Calculations on Al3Pd2Ca (space group #191) with DFT-r2SCAN yield a phonon-limited resistivity at 300 K of 20.0 μΩ cm. Calculations on CaAl4 (space group I4/mmm) with DFT-r2SCAN yield a phonon-limited resistivity at 300 K of 22.8 μΩ cm. Calculations on Al3AuCu2Zr3 (space group #189) with DFT-PBEsol (remark: doubtful) yield a phonon-limited resistivity at 300 K of 122.3 μΩ cm. Calculations on Ir2BaB2 (space group #139) with DFT-r2SCAN yield a phonon-limited resistivity at 300 K of 28.0 μΩ cm. With DFT-r2SCAN, we obtain for CaCuAl (space group P-62m) a phonon-limited resistivity at 300 K of 15.9 μΩ cm. With DFT-r2SCAN, we obtain for Al5Rh2 (space group #194) a phonon-limited resistivity at 300 K of 23.0 μΩ cm.